Simulation summary

HSE predicts that Tl₃PaPu₂S₆ (C2/m) has a calculated least direct gap of 0.88 eV.
r2SCAN+U gives TlMnNpCl₆ (P3̄1c) a calculated least direct gap of 2.92 eV and a calculated band gap with spin-orbit coupling of 2.73 eV.
r2SCAN+U gives Ba₂CuZnMn₂F₁₄ (C2/c) a calculated least direct gap of 1.58 eV.
HSE predicts that RbAg2VCl8 (P-1) has a calculated least direct gap of 0.71 eV.
HSE predicts that CuZnP₂O₇ (P1̄) has a calculated least direct gap of 4.43 eV.
r2SCAN+rVV10 predicts that C₁₆H₁₃BrN₂O₂ (P1̄) has a calculated least direct gap of 4.01 eV.
HSE gives C16H9N3O2S2 (P21) a calculated least direct gap of 2.21 eV and a calculated band gap with spin-orbit coupling of 2.16 eV.
HSE gives SrCaMgAs₂ (Cmc2₁) a calculated least direct gap of 1.84 eV and a calculated band gap with spin-orbit coupling of 1.49 eV.
GW (G0W0@r2SCAN) predicts that KAuF₄ (potassium tetrafluoroaurate) (I4/mcm) has a calculated least direct gap of 6.95 eV, a quasiparticle weight at valence top of 0.80, a quasiparticle weight at conduction bottom of 0.82, a calculated band gap with spin-orbit coupling of 6.82 eV and a calculated least direct gap with spin-orbit coupling of 6.83 eV.
HSE predicts that Ca₂AlNbO₆ (Fm3̄m) has a calculated least direct gap of 4.53 eV.
HSE gives MgGa₂GeN₄ (Pmn2₁) a calculated least direct gap of 3.63 eV and a calculated band gap with spin-orbit coupling of 3.63 eV.
HSE gives RhP3O9 (P-1) a calculated least direct gap of 4.16 eV and a calculated band gap with spin-orbit coupling of 4.10 eV.